Calculations on KErIn<sub>2</sub>I<sub>6</sub> (R3, #146) with r2SCAN+rVV10 (remark: 4f levels left out) yield a calculated bandgap of 2.93 eV.

Calculations on the (111) facet of Mn<sub>2</sub>Cu (Fddd, #70) with r²SCAN yield a WF of 4.21 eV.

With r2SCAN on a learned potential's paths, we obtain for vacancy-mediated oxygen self-diffusion in Zn<sub>2</sub>TiO<sub>4</sub> (P4<sub>3</sub>22, #95) (ion charge: -2, path: the easiest) a barrier height for migration of 0.95 eV.

Calculations on C2H7MnO8P (P21/c) with r2SCAN+U+rVV10 yield a largest spin magnetic moment in an atom-centered sphere of 4.18 μ_B, an average spin splitting within 1 eV below the valence band maximum of 0.001 eV, an avg. spin splitting (CBM to CBM + 1 eV) of 0.011 eV and a total energy of the lowest non-AM ordering minus that of the lowest AM ordering of 0.0 meV per magnetic atom.

Calculations on KLiTcBr<sub>6</sub> (P-31c, #163) with r2SCAN+rVV10 yield an electric field gradient V<sub>zz</sub> at Br of 32.9 ×10²¹ V/m², an EFG asymmetry (Br) of 0.13, a Br quadrupolar coupling constant C<sub>Q</sub> (absolute value) of 246 MHz and a highest ν<sub>NQR</sub>(Br) of 123 MHz.

With r2SCAN+U, we obtain for Sc4V2O9 (P-3c1) a splitting between the top valence band and the next same-spin band of 0.00 eV.

Calculations on interstitial S in Bi3GaS6 (Cmc21) (in the growth that favours it most) with r2SCAN+rVV10 with HSE06 band edges (remark: further charges may be stable) yield a formation energy with the Fermi level at midgap of 0.87 eV.

Calculations on Rb<sub>2</sub>Sn<sub>3</sub>O<sub>7</sub> (P-1, #2) with r²SCAN yield a total magnetic moment per atom of 0.00 μ_B/atom.

With PBEsol, we obtain for B20 MnSi (P213) a total magnetic moment per atom of 0.46 μ_B/atom. Measurements on MnSi (P213) find a saturation moment per atom of 0.2 μB (magnetization measurement).

Calculations on a lanthanum-on-gallium antisite defect in orthorhombic LaGaO<sub>3</sub> (under the most favorable growth conditions for the defect) with r2SCAN with HSE06 band edges yield a formation energy at the VBM for charge state +2 of 3.24 eV, a formation energy at the VBM for charge state +1 of 2.82 eV and a formation energy at the VBM for charge state 0 of 3.77 eV.

With r2SCAN+rVV10, we obtain for Cmcm TaB(010) on P42/mnm TiO2(100) a d<sub>min</sub> (film–substrate) of 1.95 Å and an interface dipole potential of -1.00 eV.

Calculations on Pb<sub>3</sub>Cu<sub>3</sub>(PO<sub>4</sub>)<sub>4</sub> (C2/c, #15) with r²SCAN yield an E<sub>form</sub> of -1.88 eV/atom.